[r²SCAN] Mg12La [I4/mmm]: unit cell volume = 629.5 Å³, number of atoms in the cell = 26
[HSE06] Y2ZnC [P63/mmc] (remark: doubtful: it relaxed to a cell whose proportions differ from the given one's by over 8%): unit cell volume (Z = 2) = 174.6 Å³
[r2SCAN+D3(BJ)] Sn3S2Se4 [P-3m1]: unit cell volume = 226.5 Å³, number of formula units Z = 1, volume per atom = 25.17 Å³
[r²SCAN] PbCa2Br6 [P-31m]: unit cell volume (9 atoms) = 307.6 Å³, volume per atom = 34.18 Å³